Q: What does rev-vdW-DF2 give for BiSnAu (F-43m)?
A: The minimum optical phonon frequency ω_min at the Γ point (imaginary modes negative) is 80.56 cm⁻¹.

Q: What does HSE give for HfCu2 (P6/mmm) (+1.5% biaxial strain in the (0001) plane)?
A: The minimum optical phonon frequency ω_min at the Γ point (imaginary modes negative) is 109.8 cm⁻¹.

Q: What does GFN1-xTB (tight binding) give for In2GaAlP4 (P3m1) (at 6 GPa)?
A: The minimum optical phonon frequency ω_min at the Γ point (imaginary modes negative) is 28.88 cm⁻¹.

Task: estimate the GGA-PBEsol result for Ga4N3As (P3m1) (under uniaxial strain of +3% in the [1-100] direction, other dimensions fixed).
Answer: minimum optical phonon frequency ω_min at the Γ point (imaginary modes negative) 53.81 cm⁻¹

Q: What does r²SCAN give for AlTlZnSe3Te (P1) (biaxially strained by -1.5% in the (001) plane)?
A: The minimum optical phonon frequency ω_min at the Γ point (imaginary modes negative) is 55.45 cm⁻¹.

Q: What does r²SCAN give for InAu3Ag (C2/c)?
A: The minimum optical phonon frequency ω_min at the Γ point (imaginary modes negative) is 33.33 cm⁻¹.

Task: estimate the r²SCAN result for BeKSb (P6_3/mmc).
Answer: minimum optical phonon frequency ω_min at the Γ point (imaginary modes negative) 47.53 cm⁻¹

Task: estimate the optB88-vdW result for AlCl3 (R-3).
Answer: minimum optical phonon frequency ω_min at the Γ point (imaginary modes negative) 117.8 cm⁻¹

Q: What does HSE give for Zr3V2Zn (P4/mmm) (remark: not the ground state; doubtful: it relaxed to a cell whose proportions differ from the given one's by over 8%)?
A: The minimum optical phonon frequency ω_min at the Γ point (imaginary modes negative) is 58.51 cm⁻¹.

Q: What does r²SCAN give for TlAsF6 (R-3) (biaxially strained by +1.5% in the (11-20) plane)?
A: The minimum optical phonon frequency ω_min at the Γ point (imaginary modes negative) is 40.85 cm⁻¹, the ⟨ε∞⟩ is 2.338 and the static refractive index n(0) averaged over directions is 1.529.

Q: What does r²SCAN give for In2Co2Ge (P-3m1)?
A: The minimum optical phonon frequency ω_min at the Γ point (imaginary modes negative) is 133.9 cm⁻¹.

Task: estimate the r²SCAN result for RuSrBa2Se6 (R-3) (remark: doubtful).
Answer: minimum optical phonon frequency ω_min at the Γ point (imaginary modes negative) -56.88 cm⁻¹

Task: estimate the HSE result for IrHf (P4/mmm) (in the NbIr lattice).
Answer: minimum optical phonon frequency ω_min at the Γ point (imaginary modes negative) 135.2 cm⁻¹

Task: estimate the LDA result for GaAlTe3 (P2_1/m).
Answer: minimum optical phonon frequency ω_min at the Γ point (imaginary modes negative) 18.10 cm⁻¹

Q: What does r²SCAN give for GaTi3B (Pm-3m)?
A: The minimum optical phonon frequency ω_min at the Γ point (imaginary modes negative) is 151.6 cm⁻¹.

Q: What does PET-OMat-S (machine-learned potential) give for TiHf4Sc (Amm2)?
A: The minimum optical phonon frequency ω_min at the Γ point (imaginary modes negative) is 85.95 cm⁻¹.

Task: estimate the GGA-PBEsol result for La2SbSe (P4/mmm).
Answer: minimum optical phonon frequency ω_min at the Γ point (imaginary modes negative) 63.16 cm⁻¹, phonon contribution to the basal-plane electrical resistivity at room temperature 25.72 micro-ohm cm, ρc (phonon-limited, 300 K) 22.92 micro-ohm cm, electron-phonon coupling parameter 0.254 and electron mean free path λ (300 K) 8.998 nm

Task: estimate the GGA-PBEsol result for ZrPd2Au (I4/mmm) (at 5 GPa).
Answer: minimum optical phonon frequency ω_min at the Γ point (imaginary modes negative) 131.8 cm⁻¹

Task: estimate the PET-OMat-S+D3(BJ) (machine-learned potential) result for CuMgKS2 (P2/c).
Answer: minimum optical phonon frequency ω_min at the Γ point (imaginary modes negative) 16.56 cm⁻¹

Task: estimate the HSE result for IrLa6O12 (R-3) (+0.8% strain applied along the [0001] axis).
Answer: minimum optical phonon frequency ω_min at the Γ point (imaginary modes negative) 83.54 cm⁻¹

Q: What does PET-OMat-S (machine-learned potential) give for CaAg4As2 (R-3m) (in the Ag4CaSb2 lattice)?
A: The minimum optical phonon frequency ω_min at the Γ point (imaginary modes negative) is -28.93 cm⁻¹.

Task: estimate the GGA-PBEsol result for PtTa5 (Cmmm).
Answer: minimum optical phonon frequency ω_min at the Γ point (imaginary modes negative) 84.33 cm⁻¹

Q: What does PET-OMat-S (machine-learned potential) give for SnIn7Au4Rh2 (Pm)?
A: The minimum optical phonon frequency ω_min at the Γ point (imaginary modes negative) is 33.63 cm⁻¹.

Task: estimate the PET-OMat-S (machine-learned potential) result for V4SiSe8 (F-43m).
Answer: minimum optical phonon frequency ω_min at the Γ point (imaginary modes negative) 79.41 cm⁻¹